compound & space group & method & result \\
\hline
Ru$_3$Pt & R-3m, no. 166 & GGA-PBE & conventional cell volume (hexagonal axes, 12 atoms) 171.4 Å³ \\
AlCaSiH & P3m1, no. 156 & PET-OMAD-S (machine-learned potential) & unit cell volume 66.90 Å³; number of atoms in the cell 4 \\
KF$_5$ & I4$_1$/amd, no. 141 & GGA-PBEsol & volume of the conventional unit cell 370.7 Å³; number of formula units Z 4 \\
ZrSc$_4$Mg$_3$ & P4/mmm, no. 123 & r2SCAN+rVV10+SOC & unit cell volume 187.3 Å³; number of formula units Z 1 \\